{"compound": "InGe2TaO8", "space_group": "I-4m2", "method": "r2SCAN", "calculated volume deformation potential of the minimum direct band gap [eV]": -9.33, "bulk modulus B [GPa]": 220}
{"compound": "La2WO6", "space_group": "P2_12_12_1", "method": "r2SCAN", "calculated volume deformation potential of the minimum direct band gap [eV]": 0.44, "bulk modulus B [GPa]": 119}
{"compound": "MgHgSi2P4", "space_group": "I-4", "method": "r2SCAN", "calculated volume deformation potential of the minimum direct band gap [eV]": 1.26, "bulk modulus B [GPa]": 82.2}